We ran r²SCAN+U+rVV10 shifted to the HSE06 gap on monoclinic MnPdBr6 (C2/m) and found that its theoretical excess of the optical onset over the energy gap is 0.16 eV, its direct absorption edge (α = 10 μm⁻¹) is 1.53 eV, its absorption coefficient at 589 nm from direct transitions is 40 per μm and its ideal PCE at 0.5 μm absorber thickness (direct transitions only) is 27.6 %.

We ran r²SCAN+rVV10 shifted to the HSE06 gap on Y3BSe6 (Cmc21) and found that its theoretical excess of the optical onset over the energy gap is 0.18 eV, its direct absorption edge (α = 10 μm⁻¹) is 3.00 eV, its absorption coefficient at 589 nm from direct transitions is 0.00 per μm and its ideal PCE at 0.5 μm absorber thickness (direct transitions only) is 11.0 %.

We ran r²SCAN+U shifted to the HSE06 gap on monoclinic Zn2MnV3O8 (C2/m) and found that its theoretical excess of the optical onset over the energy gap is 0.02 eV, its direct absorption edge (α = 10 μm⁻¹) is 2.45 eV, its absorption coefficient at 589 nm from direct transitions is 7.1 per μm and its ideal PCE at 0.5 μm absorber thickness (direct transitions only) is 22.3 %.

When PdV3O9 (C2/c) is calculated with r²SCAN shifted to the HSE06 gap, the theoretical excess of the optical onset over the energy gap is 0.10 eV, the direct absorption edge (α = 10 μm⁻¹) is 2.06 eV, the absorption coefficient at 589 nm from direct transitions is 17 per μm and the ideal PCE at 0.5 μm absorber thickness (direct transitions only) is 27.1 %.

We ran r²SCAN shifted to the HSE06 gap on β-AgBiSe2 and found that its theoretical excess of the optical onset over the energy gap is 0.67 eV, its direct absorption edge (α = 10 μm⁻¹) is 1.83 eV, its absorption coefficient at 589 nm from direct transitions is 23 per μm and its ideal PCE at 0.5 μm absorber thickness (direct transitions only) is 11.8 %.

We ran r²SCAN+rVV10 shifted to the HSE06 gap on Ba2BiCl (R-3m) and found that its theoretical excess of the optical onset over the energy gap is 0.18 eV, its direct absorption edge (α = 10 μm⁻¹) is 1.85 eV, its absorption coefficient at 589 nm from direct transitions is 15 per μm and its ideal PCE at 0.5 μm absorber thickness (direct transitions only) is 27.3 %.

When Ca2PuBr6 (R-3) is calculated with r²SCAN+rVV10 shifted to the HSE06 gap, the theoretical excess of the optical onset over the energy gap is 0.02 eV, the direct absorption edge (α = 10 μm⁻¹) is 1.78 eV, the absorption coefficient at 589 nm from direct transitions is 1.8 per μm and the ideal PCE at 0.5 μm absorber thickness (direct transitions only) is 25.3 %.

We ran r²SCAN+rVV10 shifted to the HSE06 gap on orthorhombic SrNdAuTe3 (Cmcm) (remark: 4f levels left out) and found that its theoretical excess of the optical onset over the energy gap is 0.33 eV, its direct absorption edge (α = 10 μm⁻¹) is 2.44 eV, its absorption coefficient at 589 nm from direct transitions is 5.0 per μm and its ideal PCE at 0.5 μm absorber thickness (direct transitions only) is 22.4 %.

We ran r²SCAN shifted to the HSE06 gap on monoclinic Na5PuO4 (C2/m) and found that its theoretical excess of the optical onset over the energy gap is 0.40 eV, its direct absorption edge (α = 10 μm⁻¹) is 0.83 eV, its absorption coefficient at 589 nm from direct transitions is 18 per μm and its ideal PCE at 0.5 μm absorber thickness (direct transitions only) is 4.9 %.

When monoclinic Cr2S3 (P21/m) is calculated with r²SCAN shifted to the HSE06 gap, the theoretical excess of the optical onset over the energy gap is 0.47 eV, the direct absorption edge (α = 10 μm⁻¹) is 2.32 eV, the absorption coefficient at 589 nm from direct transitions is 0.71 per μm and the ideal PCE at 0.5 μm absorber thickness (direct transitions only) is 15.1 %.

When WMoS4 (P-3m1) is calculated with r²SCAN+rVV10 shifted to the HSE06 gap, the theoretical excess of the optical onset over the energy gap is 0.75 eV, the direct absorption edge (α = 10 μm⁻¹) is 2.28 eV, the absorption coefficient at 589 nm from direct transitions is 1.4 per μm and the ideal PCE at 0.5 μm absorber thickness (direct transitions only) is 12.7 %.

We ran r²SCAN+U shifted to the HSE06 gap on orthorhombic NiFeSnO4 (Imma) and found that its theoretical excess of the optical onset over the energy gap is 1.60 eV, its direct absorption edge (α = 10 μm⁻¹) is 4.52 eV, its absorption coefficient at 589 nm from direct transitions is 0.013 per μm and its ideal PCE at 0.5 μm absorber thickness (direct transitions only) is 1.9 %.

When BaLuCo4O7 (Cc) is calculated with r²SCAN+U shifted to the HSE06 gap, the theoretical excess of the optical onset over the energy gap is 0.07 eV, the direct absorption edge (α = 10 μm⁻¹) is 2.19 eV, the absorption coefficient at 589 nm from direct transitions is 1.0 per μm and the ideal PCE at 0.5 μm absorber thickness (direct transitions only) is 19.4 %.

When Ga2TeS2 (Cc) is calculated with r²SCAN shifted to the HSE06 gap, the theoretical excess of the optical onset over the energy gap is 0.11 eV, the direct absorption edge (α = 10 μm⁻¹) is 2.67 eV, the absorption coefficient at 589 nm from direct transitions is 7.2 per μm and the ideal PCE at 0.5 μm absorber thickness (direct transitions only) is 28.2 %.

When orthorhombic Ag2GeS3 (Imm2) is calculated with r²SCAN shifted to the HSE06 gap, the theoretical excess of the optical onset over the energy gap is 0.10 eV, the direct absorption edge (α = 10 μm⁻¹) is 1.95 eV, the absorption coefficient at 589 nm from direct transitions is 11 per μm and the ideal PCE at 0.5 μm absorber thickness (direct transitions only) is 23.8 %.

When Li3Ni2(CO3)4 (P1) is calculated with r²SCAN+U shifted to the HSE06 gap, the theoretical excess of the optical onset over the energy gap is 0.01 eV, the absorption coefficient at 589 nm from direct transitions is 0.00 per μm and the ideal PCE at 0.5 μm absorber thickness (direct transitions only) is 13.2 %.

When RbMgNiCl6 (C2) is calculated with r²SCAN+U+rVV10 shifted to the HSE06 gap, the theoretical excess of the optical onset over the energy gap is 0.01 eV, the direct absorption edge (α = 10 μm⁻¹) is 1.75 eV and the ideal PCE at 0.5 μm absorber thickness (direct transitions only) is 29.7 %.

We ran r²SCAN+U+rVV10 shifted to the HSE06 gap on trigonal RbMnRuCl6 (P312) and found that its theoretical excess of the optical onset over the energy gap is 0.08 eV, its direct absorption edge (α = 10 μm⁻¹) is 4.12 eV, its absorption coefficient at 589 nm from direct transitions is 3.3 per μm and its ideal PCE at 0.5 μm absorber thickness (direct transitions only) is 12.8 %.

When monoclinic PtP2Br8 (C2/m) is calculated with r²SCAN+rVV10 shifted to the HSE06 gap, the theoretical excess of the optical onset over the energy gap is 0.31 eV, the absorption coefficient at 589 nm from direct transitions is 0.00 per μm and the ideal PCE at 0.5 μm absorber thickness (direct transitions only) is 9.1 %.

When Ba3Ag2S4 (C2/m) is calculated with r²SCAN+rVV10 shifted to the HSE06 gap, the theoretical excess of the optical onset over the energy gap is 0.10 eV, the direct absorption edge (α = 10 μm⁻¹) is 3.25 eV, the absorption coefficient at 589 nm from direct transitions is 0.00 per μm and the ideal PCE at 0.5 μm absorber thickness (direct transitions only) is 7.3 %.

When orthorhombic Fr2PdSe2 (Immm) is calculated with r²SCAN+rVV10 shifted to the HSE06 gap, the theoretical excess of the optical onset over the energy gap is 0.74 eV, the direct absorption edge (α = 10 μm⁻¹) is 2.91 eV, the absorption coefficient at 589 nm from direct transitions is 0.00 per μm and the ideal PCE at 0.5 μm absorber thickness (direct transitions only) is 8.3 %.

When Rb2RuBrCl5 (I4mm) is calculated with r²SCAN+rVV10 shifted to the HSE06 gap, the theoretical excess of the optical onset over the energy gap is 0.10 eV, the direct absorption edge (α = 10 μm⁻¹) is 1.92 eV, the absorption coefficient at 589 nm from direct transitions is 1.3 per μm and the ideal PCE at 0.5 μm absorber thickness (direct transitions only) is 19.1 %.

When rhombohedral Ti3NbV2(PO4)6 (R3) is calculated with r²SCAN+U shifted to the HSE06 gap, the theoretical excess of the optical onset over the energy gap is 0.00 eV, the direct absorption edge (α = 10 μm⁻¹) is 1.28 eV, the absorption coefficient at 589 nm from direct transitions is 1.1 per μm and the ideal PCE at 0.5 μm absorber thickness (direct transitions only) is 22.8 %.

When SrPuIrO6 (P-31c) is calculated with r²SCAN shifted to the HSE06 gap, the theoretical excess of the optical onset over the energy gap is 0.20 eV, the direct absorption edge (α = 10 μm⁻¹) is 1.55 eV, the absorption coefficient at 589 nm from direct transitions is 15 per μm and the ideal PCE at 0.5 μm absorber thickness (direct transitions only) is 26.7 %.